Calculated properties

RbAgSe₄ (P2₁2₁2₁), substitutional iodine on the selenium site (ISe), site 4a at 0.19 0.86 0.1, in the growth that favours it most by r²SCAN+rVV10 with HSE06 band edges => defect formation energy of the +1 charge state for EF at the valence band edge 0.48 eV, defect formation energy of the 0 charge state for EF at the valence band edge 1.29 eV, defect formation energy of the -1 charge state for EF at the valence band edge 2.31 eV
amorphous antimony-tellurium-selenium (49 at.% Sb, 29 at.% Te and 22 at.% Se) by r²SCAN+rVV10 (remark: a learned potential made the glass; this method failed its lab check; its conductivities tend to be low) => kAF (T = 300 K) 0.170 W m-1 K-1, 300 K thermal diffusivity 0.138 mm²/s